Nb2Pd (space group I4/mcm, tetragonal), (001) biaxial strain, ε = -0.8% by r2SCAN (remark: without LO-TO splitting) → highest zone-center phonon frequency 297 cm-1
Al6Ga2Mn (space group P-62m, hexagonal) by MACE-MPA-0 (machine-learned potential) (remark: without LO-TO splitting) → highest zone-center phonon frequency 298 cm-1
EuFMnSb (space group P4/nmm, tetragonal) by r2SCAN (remark: without LO-TO splitting) → highest zone-center phonon frequency 256 cm-1
Al5P4Sb (space group R3m, rhombohedral), (0001) biaxial strain, ε = +1% by r2SCAN (remark: doubtful: the differences between the cells may be largely numerical noise or rounding; without LO-TO splitting) → highest zone-center phonon frequency 465 cm-1
InGa5Sb6 (space group P3m1), -3% biaxial strain in the (10-10) plane by PET-OMat-S (machine-learned potential) (remark: without LO-TO splitting) → highest zone-center phonon frequency 218 cm-1
AsBiOS2 (space group Ima2, orthorhombic) by SevenNet-0 (machine-learned potential) (remark: without LO-TO splitting) → highest zone-center phonon frequency 451 cm-1
MgPd5 (space group Cmmm, orthorhombic), external pressure of 1.5 GPa by HSE06 (remark: without LO-TO splitting) → highest zone-center phonon frequency 258 cm-1
B4TbW (space group Pbam, orthorhombic) by r2SCAN (remark: without LO-TO splitting) → highest zone-center phonon frequency 872 cm-1
CGe5Si2 (space group Cmm2, orthorhombic) by optB88-vdW (remark: without LO-TO splitting) → highest zone-center phonon frequency 548 cm-1
Ba4AsPO (space group Cmcm) by r²SCAN+rVV10 (remark: has imaginary modes; without LO-TO splitting) → highest zone-center phonon frequency 411 cm-1
Ge2Mn2Zr (space group I4/mmm, tetragonal) by PBEsol (remark: without LO-TO splitting) → highest zone-center phonon frequency 323 cm-1
GdO4Sr2 (space group Pbam, orthorhombic) by r2SCAN (remark: without LO-TO splitting) → highest zone-center phonon frequency 490 cm-1
CaNiO3 (space group P63/mmc) by r²SCAN+U (remark: has imaginary modes; without LO-TO splitting) → highest zone-center phonon frequency 711 cm-1
L12 Pt3In (space group Pm-3m), -0.8% biaxial strain in the (111) plane by HISS (remark: without LO-TO splitting) → highest zone-center phonon frequency 197 cm-1
AuIrMoV (space group Pmmm, orthorhombic) by PBEsol (remark: without LO-TO splitting) → highest zone-center phonon frequency 224 cm-1
Hg3MgSe4 (space group I-42m, tetragonal) by r²SCAN+rVV10 (remark: without LO-TO splitting) → highest zone-center phonon frequency 283 cm-1
GeSi7 (space group I-42m, tetragonal) by PBEsol (remark: without LO-TO splitting) → highest zone-center phonon frequency 500 cm-1
Lu2O7Ti2 (space group C2/m, monoclinic), -1.5% [001] uniaxial strain by HSE06 (remark: without LO-TO splitting) → highest zone-center phonon frequency 876 cm-1
HfN2Zn (space group I-42d, tetragonal) by PBEsol (remark: without LO-TO splitting) → highest zone-center phonon frequency 739 cm-1
chalcopyrite CuGaTe2 (space group I-42d, tetragonal), -0.75% [001] uniaxial strain by HSE06 (remark: without LO-TO splitting) → highest zone-center phonon frequency 210 cm-1
O4SbY (space group I4_1/amd, tetragonal) by r2SCAN (remark: without LO-TO splitting) → highest zone-center phonon frequency 823 cm-1
Ba2O10P2U (space group C2/m, monoclinic) by r2SCAN (remark: has imaginary modes; without LO-TO splitting) → highest zone-center phonon frequency 1132 cm-1
PbS4Tm2 (space group Pnma, orthorhombic) by r2SCAN (remark: without LO-TO splitting) → highest zone-center phonon frequency 340 cm-1
PdPbF6 (space group R-3), +2% biaxial strain in the (0001) plane, other dimensions held by PBEsol (remark: without LO-TO splitting) → highest zone-center phonon frequency 539 cm-1
AuSbSr2 (space group P4/mmm, tetragonal) by GAM (remark: without LO-TO splitting) → highest zone-center phonon frequency 134 cm-1
O2PbSr (space group P-3m1, trigonal) by MACE-MPA-0 (machine-learned potential) (remark: without LO-TO splitting) → highest zone-center phonon frequency 432 cm-1
MoSSc2 (space group R-3m, rhombohedral) by SevenNet-l3i5 (machine-learned potential) (remark: without LO-TO splitting) → highest zone-center phonon frequency 273 cm-1
CsCl-type CaTe by r²SCAN+rVV10 (remark: has imaginary modes; without LO-TO splitting) → highest zone-center phonon frequency 88 cm-1
Ag2Au (space group Immm, orthorhombic) by PBEsol (remark: without LO-TO splitting) → highest zone-center phonon frequency 150 cm-1
Ca2Nb2O7 (space group C2/m) by r2SCAN (remark: without LO-TO splitting) → highest zone-center phonon frequency 879 cm-1
Cu3Si (space group Pmmn, orthorhombic) by r2SCAN (remark: without LO-TO splitting) → highest zone-center phonon frequency 318 cm-1
Mn2Sb2Sr (space group P-3m1, trigonal), (0001) biaxial strain, ε = +2% by HSE06 (remark: not the ground state; doubtful: it relaxed to a cell whose proportions differ from the given one's by over 8%; without LO-TO splitting) → highest zone-center phonon frequency 175 cm-1